Q: What does DFT-PBEsol give for LiSbF2Br2 in No. 31?
A: The unit cell volume (12 atoms) is 240.4 Å³.

Task: estimate the DFT-HSE06 result for Ga2Ag8Sb in No. 12.
Answer: unit cell volume 398.5 Å³ and number of formula units Z 2

Q: What does DFT-PBE give for Zr4Co4Si7 in No. 139?
A: The unit cell volume is 850.2 Å³, the number of atoms in the cell is 60 and the volume per atom is 14.17 Å³.

Q: What does vdW-DF-cx give for InMg3 in No. 194?
A: The unit cell volume (Z = 2) is 178.3 Å³.

Q: What does r2SCAN+D3(BJ)-ATM give for Tl2CuPSe2 in No. 119?
A: The unit cell volume is 312.7 Å³ and the number of formula units Z is 2.

Q: What does PET-OMat-S (machine-learned potential) give for ordered Zr0.75Ti1.25N in No. 38?
A: The unit cell volume (24 atoms) is 332.7 Å³ and the volume per atom is 13.86 Å³.

Task: estimate the r2SCANh result for Nb4Zr4CuLi11Te8O48 in No. 1.
Answer: unit cell volume 833.0 Å³ and number of atoms in the cell 76

Task: estimate the DFT-r2SCAN result for Zn3CdMgO5 in No. 160.
Answer: unit cell volume (hexagonal axes, 30 atoms) 379.8 Å³ and volume per atom 12.66 Å³

Task: estimate the DFT-r2SCAN result for VHf7O16 in No. 225.
Answer: unit cell volume (96 atoms) 1014 Å³ and volume per atom 10.56 Å³

Task: estimate the DFT-HSE06 result for InSe3 in No. 1.
Answer: unit cell volume (Z = 2) 257.4 Å³

Task: estimate the r2SCAN+rVV10 result for Be2SiS4 in No. 82.
Answer: unit cell volume (14 atoms) 234.2 Å³

Task: estimate the DFT-r2SCAN result for La2SSe2 in No. 187.
Answer: unit cell volume 174.6 Å³ and number of formula units Z 1

Q: What does DFT-r2SCAN give for Ni2La2Ge3 in No. 63?
A: The unit cell volume is 551.0 Å³ and the number of formula units Z is 4.

Task: estimate the DFT-PBE result for Pb2AuNi6Cs4 in No. 166.
Answer: unit cell volume (hexagonal axes, 39 atoms) 1092 Å³

Q: What does DFT-r2SCAN give for HgCu2SiTeS3 in No. 8?
A: The unit cell volume is 340.3 Å³ and the number of atoms in the cell is 16.

Task: estimate the DFT-PBE result for simple cubic Sn.
Answer: unit cell volume (1 atom) 29.46 Å³

Task: estimate the DFT (LDA) result for BiCoTe in No. 31.
Answer: unit cell volume 129.0 Å³, number of atoms in the cell 6 and volume per atom 21.50 Å³

Q: What does MACE-MPA-0 (machine-learned potential) give for Sn4AgAuNiCo in No. 8?
A: The unit cell volume is 323.1 Å³ and the number of atoms in the cell is 16.

Q: What does PET-OMat-S (machine-learned potential) give for Hf2WSiO8 in No. 44?
A: The unit cell volume (Z = 2) is 272.5 Å³.

Q: What does DFT (LDA) give for Co7Ba2As24 in No. 148?
A: The unit cell volume (hexagonal axes) is 1667 Å³ and the number of atoms in the cell is 99.

Task: estimate the PET-OMAD-S+D3(BJ) (machine-learned potential) result for AgGaTe2 in I-42d.
Answer: unit cell volume 461.9 Å³, number of formula units Z 4 and volume per atom 28.87 Å³

Q: What does MACE-MPA-0 (machine-learned potential) give for RhSc2Mg3 in No. 123?
A: The unit cell volume is 127.7 Å³, the number of atoms in the cell is 6 and the volume per atom is 21.29 Å³.

Task: estimate the BEEF-vdW result for Ga2Rh2ZrHfMg2 in No. 42.
Answer: unit cell volume 1144 Å³, number of atoms in the cell 64 and volume per atom 17.88 Å³

Task: estimate the DFT-r2SCAN result for ordered Sc0.5Ga0.5N in No. 123.
Answer: unit cell volume 42.09 Å³, number of atoms in the cell 4 and volume per atom 10.52 Å³